Computed values

1. As<sub>2</sub>Se<sub>2</sub>S in Cm: vdW-DF-cx unit cell volume 233.2 Å³, number of formula units Z 2, volume per atom 23.32 Å³
2. SnSi<sub>2</sub>C<sub>3</sub> in Imm2: GAM unit cell volume (12 atoms) 144.3 Å³, volume per atom 12.02 Å³
3. Sc<sub>8</sub>WN<sub>10</sub> in C2/m: DFT (LDA) unit cell volume 421.8 Å³, number of atoms in the cell 38, volume per atom 11.10 Å³
4. Mg<sub>3</sub>Y<sub>2</sub>In<sub>3</sub> in P-6m2: PET-OMat-S (machine-learned potential) unit cell volume (Z = 1) 222.6 Å³
5. SnSi3Ge4 in P-43m: GFN1-xTB (tight binding) unit cell volume 192.6 Å³, number of atoms in the cell 8
6. SrCaIrRh<sub>3</sub> in R3m: DFT (PBEsol) unit cell volume (hexagonal axes) 324.6 Å³, number of atoms in the cell 18
7. C16H20MnN8O6 in P-1: r2SCAN+rVV10 unit cell volume (51 atoms) 464.1 Å³
8. BaVAg6 in P4/nmm: DFT (r2SCAN) unit cell volume 346.9 Å³, number of formula units Z 2
9. GeTi3C3Sn in P3m1: rVV10 unit cell volume 129.7 Å³, number of formula units Z 1
10. Tl<sub>2</sub>Cd<sub>3</sub>(CN<sub>2</sub>)<sub>4</sub> in C2/m: r2SCAN+rVV10 unit cell volume (34 atoms) 509.7 Å³
11. LiAgTiF<sub>6</sub> in P-31c: DFT (r2SCAN) unit cell volume 237.1 Å³, number of formula units Z 2
12. Al<sub>2</sub>O<sub>3</sub> in C2/c: r2SCAN+D3(BJ)-ATM unit cell volume 229.1 Å³, number of formula units Z 4, volume per atom 11.45 Å³
13. ordered KSe<sub>0.5</sub>S<sub>1.5</sub> in P2<sub>1</sub>/c: r2SCAN+rVV10 unit cell volume 734.2 Å³, number of atoms in the cell 24
14. ordered In<sub>0.5</sub>Al<sub>0.5</sub>BSbP in Pmm2: hybrid DFT (HSE06) unit cell volume (8 atoms) 157.7 Å³, volume per atom 19.72 Å³
15. BiZnO<sub>2</sub>Cl in P2<sub>1</sub>: HSE06+D3 unit cell volume (Z = 2) 192.7 Å³
16. ZnGa<sub>2</sub>Se<sub>4</sub> in P-42m: MACE-MPA-0 (machine-learned potential) unit cell volume (7 atoms) 176.9 Å³, volume per atom 25.27 Å³
17. Zr3SSeTe4 in P3m1: rVV10 unit cell volume (Z = 1) 262.0 Å³
18. In<sub>2</sub>Pb in C2/m: SG4 unit cell volume (Z = 4) 324.3 Å³, volume per atom 27.02 Å³
19. Sr<sub>2</sub>AgO<sub>2</sub>Br in R-3m: PET-OMat-S (machine-learned potential) unit cell volume (hexagonal axes, Z = 3) 429.4 Å³
20. Sc2CrBe3 in P63/mmc: DFT (r2SCAN) unit cell volume (Z = 2) 170.8 Å³
21. Ba<sub>4</sub>SiBr<sub>4</sub> in P-1: DFT (PBEsol) unit cell volume 378.1 Å³, number of atoms in the cell 9, volume per atom 42.01 Å³
22. MnFeNi<sub>6</sub> in P4/mmm: DFT (PBEsol) unit cell volume (Z = 2) 171.5 Å³
23. IrP3O9 in Cc: DFT (r2SCAN) unit cell volume 1886 Å³, number of formula units Z 12
24. HgZnBiI in P3m1: DFT (PBE) unit cell volume 150.4 Å³, number of atoms in the cell 4, volume per atom 37.60 Å³